Computed values

We ran SevenNet-0 (machine-learned potential) on monoclinic NiPd3Au3Al (No. 5) and found that its volume of the conventional unit cell is 251.4 Å³ and its number of atoms in the cell is 16.

We ran DFT-r2SCAN on orthorhombic BaSrCuO3 (No. 44) and found that its volume of the conventional unit cell is 189.8 Å³ and its number of atoms in the cell is 12.

When hexagonal Mn2SbPb (No. 187) is calculated with PET-OMat-S (machine-learned potential), the cell volume V is 86.49 Å³, the number of formula units Z is 1 and the volume per atom is 21.62 Å³.

When CoAsS (Pmn21) is calculated with DFT-r2SCAN, the volume of the conventional unit cell is 88.14 Å³ and the number of formula units Z is 2.

We ran DFT-r2SCAN on hexagonal Hf3Mo3BeAs2 (No. 189) and found that its cell volume V (Z = 1) is 146.4 Å³ and its volume per atom is 16.27 Å³.

When tetragonal MgAu2F8 (No. 82) is calculated with DFT-r2SCAN, the unit cell volume is 602.4 Å³ and the number of formula units Z is 4.

When orthorhombic NbRu2Mo3 (No. 38) is calculated with DFT-r2SCAN, the unit cell volume (12 atoms) is 184.6 Å³.

When orthorhombic WRh (No. 51) is calculated with DFT-HSE06, the cell volume (Z = 2) is 57.77 Å³.

When half-Heusler HfIrSb (F-43m) is calculated with DFT-PBEsol, the unit cell volume is 245.6 Å³, the number of atoms in the cell is 12 and the volume per atom is 20.47 Å³.

When tetragonal Li4MgIn2GeTe4Se4 (No. 111) is calculated with r2SCAN+rVV10, the cell volume V (Z = 1) is 446.4 Å³.

We ran DFT-r2SCAN on monoclinic K2TlInBr4 (No. 10) and found that its unit cell volume is 293.4 Å³ and its number of formula units Z is 1.

When tetragonal Fe6TlGe (No. 123) is calculated with MACE-MPA-0 (machine-learned potential), the unit cell volume is 106.6 Å³ and the number of atoms in the cell is 8.

We ran DFT-PBEsol on trigonal Ru2Co3Rh (No. 156) and found that its unit-cell volume is 72.08 Å³ and its number of formula units Z is 1.

When RbPbSnH (P3m1) is calculated with r2SCAN+rVV10, the cell volume is 121.8 Å³ and the number of atoms in the cell is 4.

When CaAuIn (Pnma) is calculated with DFT-r2SCAN, the unit cell volume is 287.6 Å³ and the number of atoms in the cell is 12.

We ran DFT-PBEsol on Sn (Ia-3) and found that its unit-cell volume is 498.7 Å³ and its number of atoms in the cell is 16.

When TaNbFe4Al2 (R-3m) is calculated with DFT-PBE, the unit-cell volume (hexagonal axes) is 311.2 Å³ and the number of formula units Z is 3.

When orthorhombic ordered InP0.75As0.25 (No. 24) is calculated with DFT-PBE, the unit cell volume is 870.1 Å³ and the number of atoms in the cell is 32.

We ran DFT-r2SCAN on ferroelectric lithium metaniobate (No. 161) and found that its unit cell volume (hexagonal axes, 30 atoms) is 317.3 Å³.

We ran r2SCAN+U on monoclinic NaMnFeF7 (No. 15) and found that its unit cell volume (Z = 4) is 579.6 Å³.

We ran DFT-r2SCAN on triclinic Sr2OsO5(OH) (No. 1) and found that its cell volume V is 132.7 Å³ and its number of atoms in the cell is 10.

We ran DFT (LDA) on Li3Tl (Fm-3m) and found that its volume of the unit cell (Z = 4) is 268.2 Å³.

We ran DFT-r2SCAN on orthorhombic RbLuSb2O7 (No. 46) and found that its conventional cell volume is 587.8 Å³ and its number of atoms in the cell is 44.

We ran r2SCAN+U on trigonal Mg4VO5 (No. 164) and found that its volume of the conventional unit cell (30 atoms) is 283.8 Å³.

When hexagonal NaLi2Ru6O12 (No. 174) is calculated with DFT-r2SCAN, the volume of the conventional unit cell is 211.1 Å³, the number of atoms in the cell is 21 and the volume per atom is 10.05 Å³.

We ran DFT-PBEsol on orthorhombic Ti3Pt2NiSi3 (No. 44) and found that its unit cell volume is 283.7 Å³ and its number of formula units Z is 2.

We ran EAM (force field) on tetragonal AgCu2Al (No. 119) and found that its volume of the conventional unit cell is 118.0 Å³, its number of atoms in the cell is 8 and its volume per atom is 14.75 Å³.

We ran r2SCAN+rVV10 on monoclinic CsCdAsSe3 (No. 14) and found that its unit cell volume is 776.9 Å³, its number of atoms in the cell is 24 and its volume per atom is 32.37 Å³.

We ran DFT-r2SCAN on monoclinic BaHfWO6 (No. 7) and found that its cell volume V (Z = 8) is 1137 Å³ and its volume per atom is 15.79 Å³.

When AlPO4 (P21) is calculated with r2SCAN+D3(BJ)-ATM, the unit cell volume is 177.9 Å³, the number of formula units Z is 2 and the volume per atom is 14.82 Å³.

When trigonal Ta2Nb4C3 (No. 164) is calculated with DFT-r2SCAN, the volume of the unit cell is 126.1 Å³, the number of formula units Z is 1 and the volume per atom is 14.01 Å³.

We ran r2SCAN-L on B2 RhAl (Pm-3m) and found that its volume of the unit cell (2 atoms) is 26.70 Å³.